crystal & space group & theory & result \\
\hline
CoPtCu₅ intermetallic & No. 160 & DFT (PBEsol) & unit-cell volume (hexagonal axes, Z = 3) 251.0 Å³ \\
FePSe & No. 31 & hybrid DFT (HSE06) & unit cell volume 88.88 Å³; number of atoms in the cell 6; volume per atom 14.81 Å³ \\
CsNaIn2Si2 & P4mm & PET-MAD-S 1.6 (machine-learned potential) & conventional cell volume 184.3 Å³; number of formula units Z 1 \\
Hf4CN3 & Cmmm & DFT (r2SCAN) & cell volume V 189.1 Å³; number of atoms in the cell 16 \\
Sr2Ca2Ru4SiGe3 & I4mm & MACE-MPA-0 (machine-learned potential) & cell volume 532.1 Å³; number of atoms in the cell 24; volume per atom 22.17 Å³ \\
NiAg₂Ba₂O₂S₂ & No. 139 & DFT (r2SCAN) & unit cell volume (Z = 2) 336.1 Å³ \\
BaCaTe2 & P4/mmm & r²SCAN+SOC & volume of the conventional unit cell 155.4 Å³; number of formula units Z 1 \\
lutetium cobalt germanide (Lu₂CoGe₂) & No. 12 & DFT (r2SCAN) & unit cell volume 366.8 Å³; number of atoms in the cell 20 \\
strontium calcium ruthenium oxide (SrCaRu₂O₆) & No. 121 & DFT (PBE) & unit cell volume 241.6 Å³; number of formula units Z 2; volume per atom 12.08 Å³ \\
SnGe₂Si₃N₈ & No. 6 & DFT (PBE) & unit cell volume 170.2 Å³; number of atoms in the cell 14 \\
ZrAuCuIn intermetallic & No. 216 & DFT (r2SCAN) & unit cell volume 287.9 Å³; number of atoms in the cell 16 \\
InSb₂S₄Cl & No. 12 & PET-OMAD-S+D3(BJ) (machine-learned potential) & unit cell volume (Z = 4) 716.3 Å³ \\
CCl₃F₃Si & No. 12 & r²SCAN+D3(BJ) & unit cell volume 661.9 Å³; number of atoms in the cell 32 \\
strontium calcium iridium oxide (SrCa₅Ir₂O₁₂) & No. 1 & DFT (r2SCAN) & unit cell volume 286.0 Å³; number of formula units Z 1; volume per atom 14.30 Å³ \\
magnesium ruthenium oxide (MgRu₂O₅) & No. 14 & DFT (r2SCAN) & volume of the conventional unit cell 654.7 Å³; number of formula units Z 8 \\
SnW₁₀Ta₅CsSb₂ & No. 12 & r²SCAN+rVV10 & volume of the unit cell 1513 Å³; number of formula units Z 4 \\
LaNbO4 & P-4m2 & SevenNet-l3i5 (machine-learned potential) & cell volume V (Z = 1) 77.40 Å³ \\
NbV2C2 & R-3m & SG4 & unit cell volume (hexagonal axes) 163.4 Å³; number of formula units Z 3; volume per atom 10.90 Å³ \\
SrCa₂In₃Bi₆ intermetallic & No. 12 & hybrid DFT (HSE06) & unit-cell volume 721.2 Å³; number of atoms in the cell 24; volume per atom 30.05 Å³ \\
Pb₂SSe & No. 59 & DFT (PBEsol) & unit-cell volume 215.7 Å³; number of atoms in the cell 8 \\
Sc5Zn4In & P4/mmm & DFT (r2SCAN) & volume of the unit cell 192.2 Å³; number of atoms in the cell 10; volume per atom 19.22 Å³ \\
NbTaAsP & No. 44 & DFT (PBEsol) & conventional cell volume (8 atoms) 130.5 Å³ \\
MoNiCu₂ intermetallic & No. 99 & DFT-LDA & unit cell volume 46.75 Å³; number of formula units Z 1 \\
sodium nitride (Na₅N₈) & No. 139 & DFT (r2SCAN) & volume of the conventional unit cell (Z = 2) 366.9 Å³ \\